First-principles data

[DFT (r2SCAN)] Ca3Th2HfP6 (C2/m): d_NN(Hf–P) = 2.71 Å, d_NN(Th–P) = 2.88 Å, d_NN(Ca–P) = 2.91 Å
[r²SCAN+rVV10] C5HBrClN3S (P2_1/c): d_NN(C–H) = 1.08 Å, d_NN(C–N) = 1.30 Å, shortest C–C distance = 1.37 Å, d_NN(N–S) = 1.61 Å, d_NN(C–Cl) = 1.73 Å, d_NN(C–Br) = 1.88 Å
[r²SCAN+U] NpTaO5 (C2/c): d_NN(Ta–O) = 1.94 Å, d_NN(Np–O) = 1.95 Å
[r²SCAN+rVV10] FrCuBr2 (P4_2/m): d_NN(Cu–Br) = 2.49 Å, d_NN(Fr–Br) = 3.62 Å
[DFT (r2SCAN)] Ba2Ni3As4 (Fmmm): d_NN(Ni–As) = 2.31 Å, d_NN(Ba–As) = 3.34 Å
[r²SCAN+rVV10] copper(III) fluoride (C2/m): d_NN(Cu–F) = 1.89 Å
[r²SCAN+rVV10] Tl3La2YS6 (C2/m): d_NN(Y–S) = 2.76 Å, d_NN(La–S) = 2.88 Å, d_NN(Tl–S) = 3.20 Å
[DFT (r2SCAN)] Ti3Nb3Sn2 (Pmm2): shortest Nb–Nb distance = 2.59 Å, d_NN(Ti–Nb) = 2.64 Å, shortest Ti–Ti distance = 2.65 Å, d_NN(Ti–Sn) = 2.93 Å, d_NN(Nb–Sn) = 2.94 Å
[DFT (r2SCAN)] spinel CdCr2S4 (Fd-3m): d_NN(Cr–S) = 2.43 Å, d_NN(Cd–S) = 2.50 Å
[DFT (r2SCAN)] Dy2O2S (P-3m1): d_NN(Dy–O) = 2.26 Å, d_NN(Dy–S) = 2.87 Å
[r²SCAN+rVV10] BaPd2GeSe4 (I-42m): d_NN(Ge–Se) = 2.41 Å, d_NN(Pd–Se) = 2.56 Å, d_NN(Ba–Se) = 3.27 Å
[DFT (r2SCAN)] LaRuGe (I4/mmm): d_NN(Ru–Ge) = 2.60 Å, d_NN(La–Ru) = 3.00 Å
[DFT (r2SCAN)] Cu2Au2Ga (Cmc2_1): shortest Cu–Cu distance = 2.52 Å, d_NN(Cu–Ga) = 2.55 Å, d_NN(Cu–Au) = 2.56 Å
[DFT (r2SCAN)] PaCuP2 (I4/mmm): d_NN(Cu–P) = 2.41 Å, shortest P–P distance = 2.73 Å, d_NN(Pa–P) = 2.76 Å
[r²SCAN+rVV10] AuSbS2 (P-1): d_NN(Au–S) = 2.29 Å, d_NN(Sb–S) = 2.46 Å
[DFT (r2SCAN)] BaHf2O5 (C2/m): d_NN(Hf–O) = 1.93 Å, d_NN(Ba–O) = 2.66 Å